Calculated properties

PBEsol+U run on ZnCl2, sheet, +0.75% biaxial strain in its plane finished: elastic strain energy = 0.629 meV per atom, mean in-plane 2D stress (positive = tensile) = 0.474 N/m
MACE-MPA-0 (machine-learned potential) run on Ga2Te5 in I4/m, #87, +0.75% uniaxial strain along [100] finished: softest optical mode frequency at q = 0 (negative if unstable) = 53.74 cm-1
r²SCAN+U run on Sr3YCoO6 in R-3c, #167 finished: electron effective mass for density of states calculations = 19 m0, effective density of states for electrons at room temperature = 2e+21 per cm³, E_CB2 − E_CB1 = 0.00 eV, hole eff. mass = 2.8 m0, valence-band density-of-states effective mass = 2.6 m0, valence-band effective DOS at room temperature = 1e+20 per cm³
G0W0 from r²SCAN run on Ta2Co3Ge in P6_3/mmc, #194 finished: G0W0 electron lifetime at 2 eV = 4.0 fs, G0W0 electron inelastic scattering length at 2 eV = 1.4 nm, G0W0 electron inelastic scattering length at 5 eV = 0.6 nm, G0W0 hole lifetime at 2 eV = 3.3 fs, hole IMFP at 2 eV (G0W0) = 0.4 nm
r²SCAN+U+rVV10 shifted to the HSE06 gap run on Tl2FeBr2F2 in C2/m, #12 finished: refractive index at 589 nm for light polarized nearly perpendicular to the ab plane = 2.11, index of refraction along b at a wavelength of 589 nm = 2.13, n (λ = 589 nm, E at 10° to a) = 2.19
r²SCAN + spin-orbit coupling run on Ca4SbPO in I4mm, #107, holes finished: peak relaxation-time-normalized power factor at room temperature with S at least 100 μV K⁻¹ in absolute value = 4.8 ×10¹⁰ W/(m K² s), peak relaxation-time-normalized power factor at 600 K with S at least 100 μV K⁻¹ in absolute value = 19 ×10¹⁰ W/(m K² s)
r²SCAN+rVV10 run on ordered Cd0.25Zn0.75CN2 in C2, #5 finished: total magnetic moment per atom = 0.00 μB/atom
r²SCAN+rVV10 run on SmAl3Br12 in P3121 finished: atomic volume = 34.6 Å³/atom
mTASK run on In2Ga3As5 in Imm2 finished: average electron effective mass = 0.05 m0
r²SCAN+SOC run on Ti4WC4N in R-3m, #166, neutral C monovacancy (next to 3 Ti and 3 W), 40-atom cell, from the pure elements (remark: doubtful: it includes the strain energy of another functional's geometry) finished: E_f = 0.08 eV
r²SCAN run on IrRh5S8 in I-4m2, #119, neutral C at an interstitial site, 28-atom cell, from the pure elements (remark: doubtful) finished: E_f = 2.63 eV
r²SCAN run on YAuF6 in C2, #5 finished: formation energy from the elements = -2.81 eV/atom
r²SCAN run on Cu3PSe2S2 in Pmn21 finished: highest principal lattice thermal conductivity (LTC) at room temperature from an r2SCAN phonon BTE calculation = 3.01 W/mK
r²SCAN run on Zr3PdZn2 in P4/mmm, #123 finished: ⟨q_Bader⟩(Zr) = 1.23 e, ⟨q_Bader⟩(Pd) = -1.53 e, ⟨q_Bader⟩(Zn) = -1.08 e
r²SCAN run on Ca2NiPd3 in R-3m, #166 finished: plasma frequency ωp = 3.55 eV, √⟨v_F²⟩ = 3.75 ×10⁵ m/s, ρ·λ = 16.2 ×10⁻¹⁶ Ω m², ωp,min = 3.43 eV, highest plasma frequency ωp in any direction = 3.78 eV, ρ × λ (best axis) = 14.1 ×10⁻¹⁶ Ω m²
r²SCAN run on ordered CuGaSe0.5S1.5 in C2, #5 finished: hole conductivity effective mass (directional harmonic mean) = 0.394 m0, highest Γ-point phonon frequency of the simulation cell = 349.9 cm-1, enthalpy of mixing ΔH_mix from the I-42d end members CuGaSe2 and CuGaS2 = 5.058 meV per atom
r²SCAN run on La3NiSn in P63/mmc finished: principal EFG component Vzz at the La site = 4.17 ×10²¹ V/m², La quadrupolar asymmetry parameter ηQ = 0.84, La quadrupolar coupling constant CQ (absolute value) = 20.8 MHz, highest La NQR frequency = 4.12 MHz, principal EFG component Vzz at the Ni site = -1.44 ×10²¹ V/m², Ni quadrupolar asymmetry parameter ηQ = 0.00
r²SCAN run on V2Pt9Au in P4/mmm finished: plasma frequency ωp = 3.98 eV, √⟨v_F²⟩ = 3.00 ×10⁵ m/s, ρ·λ = 10.5 ×10⁻¹⁶ Ω m², ωp,min = 2.09 eV, highest plasma frequency ωp in any direction = 4.65 eV, ρ × λ (best axis) = 7.99 ×10⁻¹⁶ Ω m²
r²SCAN run on Pd7Cu2Au3 in Fmmm, #69 finished: average volume of palladium atoms by Bader partitioning = 15.1 Å³, average volume of copper atoms by Bader partitioning = 11.2 Å³, average volume of gold atoms by Bader partitioning = 17.4 Å³
r²SCAN+rVV10 with HSE06 band edges run on Sb2Te3(0001) deposited on Ge2As2Te5(0001) finished: valence band discontinuity ΔEv (positive if higher in Sb2Te3) = 0.00249 eV, conduction band discontinuity ΔEc (positive if higher in Sb2Te3) = -0.238 eV
PBEsol run on CdSnBr6 in P-3 finished: atomic volume = 31.6 Å³/atom
r²SCAN run on TaFe3 in Cmcm, #63 finished: G = 81 GPa, elastic modulus = 213 GPa
r²SCAN+rVV10 run on CeTe2S in Cmcm, #63 finished: total magnetic moment per atom = 0.00 μB/atom
HSE06 + spin-orbit coupling run on Bi4V2O11 in P-1, holes finished: Seebeck coefficient (1e+18 cm⁻³ doping, 600 K) = 733 μV/K, Seebeck coefficient (1e+19 cm⁻³ doping, 600 K) = 534 μV/K, Seebeck coefficient (1e+20 cm⁻³ doping, 600 K) = 337 μV/K, Seebeck coefficient (1e+21 cm⁻³ doping, 600 K) = 148 μV/K
r²SCAN+rVV10 run on a-Si:H (43 at.% H, 1.706 g/cc) (remark: a learned potential made the glass) finished: harmonic cV at 100 K = 0.354 J/(g K), harmonic cV at 150 K = 0.541 J/(g K), harmonic cV at 200 K = 0.703 J/(g K), harmonic cV at 250 K = 0.831 J/(g K), harmonic cV at room temperature = 0.928 J/(g K), harmonic cV at 400 K = 1.06 J/(g K)
HSE06 + spin-orbit coupling run on ordered Mg0.5Hg0.5SnAs2 in I-4, #82, electrons finished: Seebeck coefficient (1e+18 cm⁻³ doping, 600 K) = -194 μV/K, Seebeck coefficient (1e+19 cm⁻³ doping, 600 K) = -76 μV/K
r²SCAN run on Sc2CoZn in Cmcm, #63 finished: formation energy from the elements = -0.34 eV/atom
LDA+U run on NaLi2WO4 in I-42m, #121 finished: electronic density of states near the Fermi level (within about 0.2 eV) = 0.490 states/eV per atom
r²SCAN+rVV10 run on Sc5GeTe4 in I4/m, #87 finished: total magnetic moment per atom = 0.00 μB/atom
HSE06 run on ordered RbK0.5Na0.5O in Ibam, #72 finished: calculated minimum direct energy gap = 3.21 eV, bandgap calculated with spin–orbit coupling (SOC) = 3.21 eV
r²SCAN run on Ca3Mg3Zn2 in P-62m, #189 finished: plasma frequency ωp = 4.75 eV, √⟨v_F²⟩ = 5.64 ×10⁵ m/s, ρ·λ = 13.7 ×10⁻¹⁶ Ω m², ωp,min = 4.56 eV, highest plasma frequency ωp in any direction = 5.11 eV, ρ × λ (best axis) = 13.3 ×10⁻¹⁶ Ω m²
r²SCAN+rVV10 run on C8H24Cu5N34 in P-1 finished: energy above the convex hull = 376 meV per atom, cohesive energy (E_coh) = 4.06 eV/atom, density ρ = 2.14 g cm⁻³